First-principles data

Crystal & Symmetry & Theory & Remark & Result \\
\hline
Si–Ta–O glass (15.4 at.% Si, 15.4 at.% Ta and 69.2 at.% O) & - & r²SCAN+rVV10 & a learned potential made the glass & density 4.96 g/cm³ \\
Cl1 Co2 I1 Se2 & Pmm2 & r²SCAN+rVV10 & - & density 5.66 g/cm³; energy above competing phases 107 meV/atom; cohesive energy 3.43 eV/atom; states at Fermi level 0.12 per eV per atom \\